Simulation summary

| Crystal | Symmetry | Case | Theory | Remark | Result |
|---|---|---|---|---|---|
| ZrF4 | P21/c | Sb on Zr's site, in the growth that favours it most | r2SCAN with HSE06 band edges | - | formation energy (EF = Eg/2) 0.76 eV |
| TiAuIn2 | P4/mmm | - | vdW-DF-cx | - | lowest zone-center optical phonon frequency (negative if imaginary) 60.74 cm⁻¹ |
| Li2Sn(OH)6 | P21/c | (001) surface, ending in H over O, from the bulk band edges | HSE06 | - | surface ionization potential 7.45 eV |
| HgAg4Ge2S7 | Cc | point defect La_{Hg}, at the chemical potential limit most favorable to the defect | r2SCAN with HSE06 band edges | - | formation energy E_f of the defect with charge +1 for a Fermi level at the top of the valence band 0.07 eV; formation energy E_f of the defect with charge -1 for a Fermi level at the top of the valence band 2.97 eV |
| A15 Nb3Ge | - | - | r2SCAN+D4 | - | magnetization M 0.13 μ_B/atom |
| Ni2Co3Fe3 | Immm | - | r²SCAN | - | computed energy gap 0.00 eV |
| Sr2AgAuO4 | C2/m | - | r²SCAN | - | rms atomic displacement of silver per Cartesian direction at 0 K 0.044 Å; rms atomic displacement of strontium per Cartesian direction at 0 K 0.042 Å; rms atomic displacement of gold per Cartesian direction at 0 K 0.030 Å; rms atomic displacement of oxygen per Cartesian direction at 0 K 0.059 Å |
| BaK2Rb3Br6 | C2/m | - | r2SCAN+rVV10 | - | T_vis of a 10 nm film 97 %; width of the hyperbolic region 0.38 eV; average interband dielectric loss factor ε″ over the 800–2500 nm band 0.69 |
| WLaGe3 | P63/mmc | - | r²SCAN | - | perceptual lightness L* 76; CIELAB a* -1; yellowness (b*) -3; colour coordinate C* (CIELAB) 3 |
| Nb3Ta5C2N2 | P3m1 | - | r2SCAN+rVV10 | - | density of electronic states g(E) within roughly 0.4 eV on either side of the Fermi level 0.367 states/eV per atom |
| SnInPt6 | P4/mmm | - | r²SCAN | - | Pt 5d partial density of states at the Fermi level per eV per Pt atom 0.66; In 5s partial density of states at the Fermi level per eV per In atom 0.11; In 5p partial density of states at the Fermi level per eV per In atom 0.016; Sn 5s partial density of states at the Fermi level per eV per Sn atom 0.011; Sn 5p partial density of states at the Fermi level per eV per Sn atom 0.027 |
| HfBa2F8 | Cm | - | r²SCAN | - | stiffness coefficient c11 94.5 GPa; stiffness coefficient c12 47.9 GPa; stiffness coefficient c13 43.0 GPa; stiffness coefficient c22 47.6 GPa; stiffness coefficient c23 43.2 GPa; stiffness coefficient c33 138 GPa |
| F-43m ZnTe(100) on I-42d CuInTe2(001), fit 2 | - | - | r2SCAN+rVV10 | - | smallest atom-to-atom distance between the two slabs 2.57 Å |
| AuPSe | Pca21 | - | r2SCAN+rVV10 | - | ∂Eg/∂p -165 meV/GPa; computed slope of Eg versus the natural logarithm of volume 5.66 eV; computed V(∂Eg^dir/∂V) 3.27 eV; modulus of hydrostatic compression 34.3 GPa |
| CdMgTe2 | P-4m2 | - | r²SCAN | - | compression modulus 39 GPa |
| ZnCo2Nb | P4/mmm | - | r²SCAN | - | real part ε1 of the complex permittivity for 633 nm light 6.2; dielectric loss factor ε″ at 633 nm wavelength 23 |
| Au3Cr | Pm-3m | - | rVV10 | - | density of electronic states g(E) within roughly 0.2 eV on either side of the Fermi level 0.472 states/eV per atom; average electron speed at the Fermi level 5.121 10⁵ m/s; spin polarization P close to the Fermi level 3.46 %; G_VRH 22.79 GPa; modulus of elasticity (Hill average) 64.40 GPa; c11 143.6 GPa |
| Mo2NbS4 | C2/m | - | PBEsol+DMFT | - | maximum PM-phase persistent d-shell moment 0.209 μ_B; highest instantaneous on-site magnetic moment of the d electrons 1.721 μ_B; quasiparticle mass enhancement factor m*/mb 1.159 |
| Li3Ni2H7 | I4/mmm | - | r²SCAN | - | formation energy -0.32 eV atom⁻¹ |
| Li2BF5 | I41/amd | - | r2SCAN+rVV10 | - | atomic volume 9.7 Å³/atom |
| CdCu2GeSe2S2 | C2 | hole transport | HSE06 with spin–orbit coupling | - | Seebeck coefficient (1e+18 cm⁻³ doping, 300 K) 476 uV/K; Seebeck coefficient (1e+19 cm⁻³ doping, 300 K) 288 uV/K; Seebeck coefficient (1e+20 cm⁻³ doping, 300 K) 143 uV/K; Seebeck coefficient (1e+21 cm⁻³ doping, 300 K) 60 uV/K |
| Cu2CdGeTe3S | Cm | - | HSE06 | - | computed smallest valence-to-conduction band separation at the same k-point 0.78 eV |
| FeZr3F15 | R-3c | - | r2SCAN+U | - | rms atomic displacement of iron per Cartesian direction at 298 K 0.068 Å; rms atomic displacement of zirconium per Cartesian direction at 298 K 0.060 Å; rms atomic displacement of fluorine per Cartesian direction at 298 K 0.103 Å |
| Ni2FeTe4 | C2/m | - | N12 | - | atomic volume 18.8 Å³/atom |
| CaBa2H6 | Cmce | - | r2SCAN+U ΔSCF, scaled to measurement | - | estimated lowest 4f→5d absorption energy of Ce³⁺ 2.04 eV |
| Sr4Te3 | R-3m | -0.8% uniaxial strain along [1-100] | r2SCAN+D3(BJ)-ATM | - | atomic volume 40.6 Å³/atom |
| Al3IrTa2 | P63/mmc | neutral point defect Vac_{Ir}, 36-atom host supercell, chemical potentials taken from the elemental phases | vdW-DF3-opt2 | doubtful: it includes the strain energy of another functional's geometry | E_form 3.18 eV |
| PbSr3Na2O6 | C2/m | - | r²SCAN | - | m* of holes at 19° from the normal to (001) 2.4 m_e; mh* (∥ b) 4.4 m_e; hole effective mass at 19 degrees from the crystallographic a direction 6.0 m_e |
| NpHgSrBr6 | P312 | - | r2SCAN+rVV10 | - | formation energy -1.62 eV atom⁻¹ |
| Mn3TeO8 | P1 | - | r2SCAN+U | - | shear modulus 85 GPa; elastic modulus (E) 221 GPa |
| C17H18O3S | P-1 | - | r2SCAN+rVV10 | - | electron DOS mass mde 11 m_e; effective DOS Nc (T = 300 K) 9.6e+20 per cm³; energy separation to the next conduction band 0.19 eV; effective mass of a hole (m*h) 42 m_e; density-of-states mass md* for holes 17 m_e; Nv at 300 K 1.8e+21 per cm³ |
| MgMnSn | Pnma | - | r²SCAN | - | size of the spin moment per manganese atom with spin-orbit interaction included 4.00 μ_B |